Sr6Rh5O15 (space group R32, rhombohedral) by r2SCAN meta-GGA -> distance to the next valence band of its spin 0.12 eV
MgIrAs (space group P-62m, hexagonal) by r2SCAN meta-GGA -> absorption of a small sphere in water (400 to 700 nm) 17 μm²/μm³, absorption of a small sphere in water (700 to 1350 nm) 4.2 μm²/μm³